Computed values

r2SCAN+D4 run on ZnGe₁₅Si₁₆S₄₈ (space group P1, triclinic) finished: magnetic moment = 0.00 μB/formula unit
r2SCAN run on Zr2CS (space group R-3m) finished: magnetic moment = 0.00 μB/formula unit
r2SCAN run on CoSe2 (space group Pbcn) finished: magnetic moment = 1.00 μB/formula unit
PBEsol run on VPt2Ga (space group Fm-3m) (remark: another spin order may be lower) finished: magnetic moment = 1.74 μB/formula unit